| formula | space group | method | result |
|---|---|---|---|
| Li2In2SiSe6 | Cc | PBE0 | cell volume V 1139 Å³; number of atoms in the cell 44 |
| CaGaSnH | P3m1 | PET-OMAD-S (machine-learned potential) | cell volume V 77.90 Å³; number of formula units Z 1 |
| SiO2 | Pna21 | GGA-PBE | cell volume V 185.1 Å³; number of formula units Z 4 |
| Tl2MgO4 | Imma | r²SCAN | cell volume V 384.2 Å³; number of atoms in the cell 28 |
| TiO2 | R-3m | r²SCAN | cell volume V (hexagonal axes) 106.7 Å³; number of atoms in the cell 9 |
| Li3NiIr5Zn | Cm | r²SCAN | cell volume V 264.0 Å³; number of atoms in the cell 20 |
| Bi3Os2ReO11 | Pnnn | r²SCAN | cell volume V (68 atoms) 821.4 Å³ |
| SrPdSb | P63/mmc | r²SCAN | cell volume V (Z = 2) 164.8 Å³ |
| La2ZnGe3 | Pmm2 | r²SCAN | cell volume V (6 atoms) 139.6 Å³; volume per atom 23.27 Å³ |
| Rb2ZnCdOSe2 | Cm | r²SCAN | cell volume V (14 atoms) 359.4 Å³ |
| TlAlPAs | R3m | PET-OMat-S (machine-learned potential) | cell volume V (hexagonal axes) 620.5 Å³; number of formula units Z 6; volume per atom 25.86 Å³ |
| Pt2IrO6 | P2/m | r²SCAN | cell volume V 769.0 Å³; number of formula units Z 8 |